Calculated properties

| crystal | symmetry | system | functional | remark | result |
|---|---|---|---|---|---|
| CdIn4As4S | R3m | (01-120) surface, ending in CdIn4As4S over CdIn4As4S, from the bulk band edges | r²SCAN+rVV10 | - | surface ionization energy 5.12 eV |
| Tl3Ca2UTe6 | C2/m | - | HSE06 | - | calculated E_g^dir 0.90 eV |
| triclinic C24H24Cl6Cu2N4O8 | P-1, No. 2 | - | r²SCAN+rVV10 shifted to the HSE06 gap | - | refractive index at 589 nm in a direction 16° from the b axis 1.57; 589 nm refractive index for polarization 37° off the c-axis 1.70; index of refraction at 589 nm along a principal axis tilted 51° from a 1.83 |
| tetragonal ordered SrIn0.8Al0.2 | P4/mmm, No. 123 | - | r2SCAN | - | L* value 80; a* 4; CIELAB b* -6; CIELAB chroma 7 |
| Ca2PdSi | Amm2 | - | r2SCAN | - | bulk elastic modulus 49 GPa |
| tetragonal Cu2CdO4 | I4_1/a, No. 88 | - | r2SCAN | - | C16 19.1 GPa |
| hexagonal Y5Mg4 | P6_3/mcm, No. 193 | - | r2SCAN | - | atomic volume 29.0 Å3/atom |
| orthorhombic YCrSe3 | Pnma, No. 62 | - | r2SCAN | - | C44 37.3 GPa; C55 39.4 GPa; C66 55.7 GPa |
| Rb4Sc3PaSe8 | R-3m | - | r²SCAN+rVV10 | - | minimum Sc–Se interatomic distance 2.77 angstrom; minimum Pa–Se interatomic distance 2.87 angstrom; minimum Rb–Se interatomic distance 3.31 angstrom |
| Ca3Ni2Si4O14 | C2/c | - | r²SCAN+U | - | electron effective mass along [001] 6.1 m0; electron m* (∥ b) 27 m0 |
| monoclinic Sr4Dy2NiAl2O11 | C2/m, No. 12 | - | r2SCAN | 4f moments left out | magnetic moment 0.00 μB per atom |
| cubic uranium trisilicide | Pm-3m, No. 221 | - | r2SCAN | metallic, and in good metals electrons carry most of the heat | ratio of bulk to shear moduli (K/G) 1.26; speed of sound (longitudinal) 5.54 km/s; shear-wave speed c_s 3.44 km/s; average sound speed v_avg 3.79 km/s; T_Debye 445 K; minimum lattice contribution to the thermal conductivity 1.1 W m⁻¹ K⁻¹ |